Simulation summary

When Ti3CoAu [Cmcm] is calculated with r²SCAN, the titanium 3d occupation number per atom is 2.9, the normalized first moment of the occupied Ti 3d projected density of states about E_F is -1.77 eV, the cobalt 3d occupation number per atom is 7.8, the normalized first moment of the occupied Co 3d projected density of states about E_F is -2.78 eV, the gold 5d occupation number per atom is 9.5 and the normalized first moment of the occupied Au 5d projected density of states about E_F is -5.32 eV. We ran r²SCAN on Zr3Pt3ZnIn2 [Amm2] and found that its indium 5s occupation number per atom is 1.2, its normalized first moment of the occupied In 5s projected density of states about E_F is -6.33 eV, its indium 5p occupation number per atom is 2.5 and its normalized first moment of the occupied In 5p projected density of states about E_F is -3.06 eV. We ran r²SCAN on Ti4V2In3C3 [C2/c] and found that its indium 5p occupation number per atom is 2.3, its normalized first moment of the occupied In 5p projected density of states about E_F is -3.24 eV, its carbon 2p occupation number per atom is 3.3 and its normalized first moment of the occupied C 2p projected density of states about E_F is -4.01 eV. When TiPdCuZn [F-43m] is calculated with r²SCAN, the titanium 3d occupation number per atom is 3.0, the normalized first moment of the occupied Ti 3d projected density of states about E_F is -2.03 eV, the palladium 4d occupation number per atom is 9.3, the normalized first moment of the occupied Pd 4d projected density of states about E_F is -3.82 eV, the copper 3d occupation number per atom is 9.7 and the normalized first moment of the occupied Cu 3d projected density of states about E_F is -3.34 eV. When Ti5FeSb3 [P63/mcm] is calculated with r²SCAN, the titanium 3d occupation number per atom is 3.1, the normalized first moment of the occupied Ti 3d projected density of states about E_F is -1.70 eV, the iron 3d occupation number per atom is 6.7, the normalized first moment of the occupied Fe 3d projected density of states about E_F is -2.50 eV, the antimony 5s occupation number per atom is 1.5 and the normalized first moment of the occupied Sb 5s projected density of states about E_F is -10.55 eV. We ran r²SCAN on Zr3Nb2Ge3 [P63/mcm] and found that its zirconium 4d occupation number per atom is 3.1, its normalized first moment of the occupied Zr 4d projected density of states about E_F is -2.18 eV, its niobium 4d occupation number per atom is 4.3, its normalized first moment of the occupied Nb 4d projected density of states about E_F is -2.37 eV, its germanium 4s occupation number per atom is 1.3 and its normalized first moment of the occupied Ge 4s projected density of states about E_F is -9.35 eV. When Zn7V3O12(SO4)(OH)3 [P63mc] is calculated with r²SCAN, the sulfur 3p occupation number per atom is 1.2, the centroid of the occupied S 3p PDOS (E_VBM = 0) is -6.80 eV, the oxygen 2p occupation number per atom is 5.0 and the centroid of the occupied O 2p PDOS (E_VBM = 0) is -2.87 eV. When selenium [C2221] is calculated with r2SCAN+rVV10, the selenium 4p occupation number per atom is 4.1 and the centroid of the occupied Se 4p PDOS (E_VBM = 0) is -2.98 eV. When Pb4MgTi2WO12 [I4/mmm] is calculated with r²SCAN, the lead 6s occupation number per atom is 1.9, the centroid of the occupied Pb 6s PDOS (E_VBM = 0) is -5.70 eV, the lead 6p occupation number per atom is 0.8, the centroid of the occupied Pb 6p PDOS (E_VBM = 0) is -3.43 eV, the titanium 3d occupation number per atom is 2.0 and the centroid of the occupied Ti 3d PDOS (E_VBM = 0) is -3.41 eV. We ran r²SCAN on TlBi4F13 [I-4] and found that its thallium 6s occupation number per atom is 1.9, its centroid of the occupied Tl 6s PDOS (E_VBM = 0) is -1.25 eV, its thallium 6p occupation number per atom is 0.4, its centroid of the occupied Tl 6p PDOS (E_VBM = 0) is -3.40 eV, its bismuth 6s occupation number per atom is 1.9 and its centroid of the occupied Bi 6s PDOS (E_VBM = 0) is -7.64 eV. When Cs2PtPo2 [Immm] is calculated with r2SCAN+rVV10, the cesium 5p occupation number per atom is 6.0, the centroid of the occupied Cs 5p PDOS (E_VBM = 0) is -9.32 eV, the platinum 5d occupation number per atom is 9.1, the centroid of the occupied Pt 5d PDOS (E_VBM = 0) is -2.32 eV, the polonium 6p occupation number per atom is 4.7 and the centroid of the occupied Po 6p PDOS (E_VBM = 0) is -2.11 eV. When Rb6Au2OCl2 [C2/m] is calculated with r2SCAN+rVV10, the chlorine 3p occupation number per atom is 5.8 and the centroid of the occupied Cl 3p PDOS (E_VBM = 0) is -3.44 eV.